MnFe6Ga6 intermetallic (Immm, #71); r2SCAN; Mn 3d PDOS per atom integrated over occupied states: 5.6; occupied Mn 3d band centre relative to E_F: -3.06 eV; Fe 3d PDOS per atom integrated over occupied states: 6.8; occupied Fe 3d band centre relative to E_F: -2.54 eV; Ga 4s PDOS per atom integrated over occupied states: 1.2; occupied Ga 4s band centre relative to E_F: -6.78 eV
Hf2Ti4In3N3 (hafnium titanium indium nitride) (C2/c, #15); r2SCAN; In 5p PDOS per atom integrated over occupied states: 2.3; occupied In 5p band centre relative to E_F: -3.31 eV; N 2p PDOS per atom integrated over occupied states: 4.1; occupied N 2p band centre relative to E_F: -5.74 eV
TaCrAl intermetallic (Amm2, #38); r2SCAN; Ta 5d PDOS per atom integrated over occupied states: 4.0; occupied Ta 5d band centre relative to E_F: -2.03 eV; Cr 3d PDOS per atom integrated over occupied states: 5.2; occupied Cr 3d band centre relative to E_F: -1.93 eV; Al 3p PDOS per atom integrated over occupied states: 2.4; occupied Al 3p band centre relative to E_F: -3.50 eV
Ce3Pd3Bi4 (I-43d); r2SCAN+rVV10; Bi 6s PDOS per atom integrated over occupied states: 1.7; occupied Bi 6s band centre relative to E_F: -10.82 eV; Bi 6p PDOS per atom integrated over occupied states: 3.4; occupied Bi 6p band centre relative to E_F: -2.36 eV
Pd2VTe6 (C2/m); r2SCAN+rVV10; Te 5p PDOS per atom integrated over occupied states: 4.2; occupied Te 5p band centre relative to E_F: -3.05 eV
Cs2AgCeCl6 (Fm-3m); r2SCAN+U; Cs 5p PDOS per atom integrated over occupied states: 6.0; centre of gravity of the occupied Cs 5p states with respect to the top of the valence band: -8.24 eV; Ag 4d PDOS per atom integrated over occupied states: 9.9; centre of gravity of the occupied Ag 4d states with respect to the top of the valence band: -2.47 eV; Ce 5d PDOS per atom integrated over occupied states: 1.6; Ce 4f PDOS per atom integrated over occupied states: 1.2
C11H16N6O6 (P-1, #2); r2SCAN+rVV10; N 2p PDOS per atom integrated over occupied states: 4.0; centre of gravity of the occupied N 2p states with respect to the top of the valence band: -4.66 eV
F6GeMg (Fm-3m, #225); r2SCAN; Ge 4s PDOS per atom integrated over occupied states: 0.5; centre of gravity of the occupied Ge 4s states with respect to the top of the valence band: -6.91 eV; Ge 4p PDOS per atom integrated over occupied states: 0.7; centre of gravity of the occupied Ge 4p states with respect to the top of the valence band: -3.97 eV; F 2p PDOS per atom integrated over occupied states: 5.7; centre of gravity of the occupied F 2p states with respect to the top of the valence band: -1.72 eV
Ca2AuGa4Al3 intermetallic (P-4m2, #115); r2SCAN; Al 3p PDOS per atom integrated over occupied states: 2.3; occupied Al 3p band centre relative to E_F: -3.59 eV
AuCu3-type In3Tm; r2SCAN; Tm 5d PDOS per atom integrated over occupied states: 2.4; occupied Tm 5d band centre relative to E_F: -2.32 eV; In 5s PDOS per atom integrated over occupied states: 1.1; occupied In 5s band centre relative to E_F: -5.58 eV; In 5p PDOS per atom integrated over occupied states: 2.0; occupied In 5p band centre relative to E_F: -3.29 eV
Tl3Ce3InS8 (thallium cerium indium sulfide) (R-3m, #166); r2SCAN+rVV10; Tl 6s PDOS per atom integrated over occupied states: 1.9; occupied Tl 6s band centre relative to E_F: -4.63 eV; Tl 6p PDOS per atom integrated over occupied states: 0.9; Ce 5d PDOS per atom integrated over occupied states: 1.9
CaRh3Ge7 (calcium rhodium germanide) (R-3c, #167); r2SCAN; Rh 4d PDOS per atom integrated over occupied states: 8.4; occupied Rh 4d band centre relative to E_F: -2.91 eV; Ge 4s PDOS per atom integrated over occupied states: 1.5; occupied Ge 4s band centre relative to E_F: -8.41 eV; Ge 4p PDOS per atom integrated over occupied states: 2.6; occupied Ge 4p band centre relative to E_F: -3.78 eV
RhPd5In6 intermetallic (Cmmm, #65); r2SCAN; In 5p PDOS per atom integrated over occupied states: 2.1; occupied In 5p band centre relative to E_F: -3.95 eV
HgPd4F12 (mercury palladium fluoride) (I4/mmm, #139); r2SCAN; Hg 5d PDOS per atom integrated over occupied states: 9.9; occupied Hg 5d band centre relative to E_F: -5.40 eV; Pd 4d PDOS per atom integrated over occupied states: 8.1; occupied Pd 4d band centre relative to E_F: -2.57 eV; F 2p PDOS per atom integrated over occupied states: 5.6; occupied F 2p band centre relative to E_F: -4.40 eV
Na2AgNpSe4 (P2/m); r2SCAN; Ag 4d PDOS per atom integrated over occupied states: 9.7; occupied Ag 4d band centre relative to E_F: -3.74 eV; Np 6d PDOS per atom integrated over occupied states: 2.3; Np 5f PDOS per atom integrated over occupied states: 4.0; occupied Np 5f band centre relative to E_F: -1.10 eV; Se 4p PDOS per atom integrated over occupied states: 4.7
Tl2SrPuCl8 (P-1); r2SCAN+U; Tl 6s PDOS per atom integrated over occupied states: 1.9; centre of gravity of the occupied Tl 6s states with respect to the top of the valence band: -2.85 eV; Tl 6p PDOS per atom integrated over occupied states: 0.7; Pu 6d PDOS per atom integrated over occupied states: 2.2; Pu 5f PDOS per atom integrated over occupied states: 4.8; centre of gravity of the occupied Pu 5f states with respect to the top of the valence band: -2.22 eV
Mg2Mn3ScS8 (magnesium manganese scandium sulfide) (C2/m, #12); r2SCAN; Mn 3d PDOS per atom integrated over occupied states: 5.2; occupied Mn 3d band centre relative to E_F: -3.44 eV; Sc 3d PDOS per atom integrated over occupied states: 1.6; S 3p PDOS per atom integrated over occupied states: 5.0; occupied S 3p band centre relative to E_F: -3.13 eV
Mg3Ni2Si (Fd-3m); r2SCAN; Ni 3d PDOS per atom integrated over occupied states: 9.0; occupied Ni 3d band centre relative to E_F: -2.03 eV; Si 3p PDOS per atom integrated over occupied states: 3.6; occupied Si 3p band centre relative to E_F: -4.11 eV
La2AuSn3 intermetallic (Fmmm, #69); r2SCAN; Sn 5s PDOS per atom integrated over occupied states: 1.3; occupied Sn 5s band centre relative to E_F: -8.01 eV; Sn 5p PDOS per atom integrated over occupied states: 2.8; occupied Sn 5p band centre relative to E_F: -2.91 eV
In2Ga9Al intermetallic (P4/mmm, #123); r2SCAN; Ga 4p PDOS per atom integrated over occupied states: 1.9; occupied Ga 4p band centre relative to E_F: -4.07 eV; Al 3p PDOS per atom integrated over occupied states: 1.8; occupied Al 3p band centre relative to E_F: -5.03 eV
Ag5Mn2Cl12 (silver manganese chloride) (C2/m, #12); r2SCAN+U; Ag 4d PDOS per atom integrated over occupied states: 9.7; occupied Ag 4d band centre relative to E_F: -2.91 eV; Mn 3d PDOS per atom integrated over occupied states: 5.2; occupied Mn 3d band centre relative to E_F: -3.15 eV; Cl 3p PDOS per atom integrated over occupied states: 5.5; occupied Cl 3p band centre relative to E_F: -2.77 eV
ZnGa5 intermetallic (P4/mmm, #123); r2SCAN; Zn 3d PDOS per atom integrated over occupied states: 10; occupied Zn 3d band centre relative to E_F: -7.83 eV; Ga 4s PDOS per atom integrated over occupied states: 1.3; occupied Ga 4s band centre relative to E_F: -5.32 eV; Ga 4p PDOS per atom integrated over occupied states: 1.9; occupied Ga 4p band centre relative to E_F: -4.50 eV
Rb2Y2US6 (rubidium yttrium uranium sulfide) (C2/m, #12); r2SCAN+rVV10; Rb 4p PDOS per atom integrated over occupied states: 6.0; centre of gravity of the occupied Rb 4p states with respect to the top of the valence band: -11.20 eV; Y 4d PDOS per atom integrated over occupied states: 1.7; U 6d PDOS per atom integrated over occupied states: 2.3; U 5f PDOS per atom integrated over occupied states: 2.9; centre of gravity of the occupied U 5f states with respect to the top of the valence band: -0.70 eV
Ba3Cu2Sb4 (barium copper antimonide) (C2/m, #12); r2SCAN+rVV10; Ba 5p PDOS per atom integrated over occupied states: 6.0; occupied Ba 5p band centre relative to E_F: -14.02 eV; Cu 3d PDOS per atom integrated over occupied states: 9.8; occupied Cu 3d band centre relative to E_F: -3.19 eV; Sb 5s PDOS per atom integrated over occupied states: 1.8; occupied Sb 5s band centre relative to E_F: -9.46 eV